HSE06 predicts that Sc<sub>2</sub>InGaO<sub>6</sub> (P-3m1, trigonal) (under 1.5 GPa) has a change in volume of -0.843 %.